Simulation summary

[r2SCAN+rVV10] Cs3CeNd2S6 [C2/m]: local magnetic moment on Ce excluding the Nd 4f moments = 0.99 μB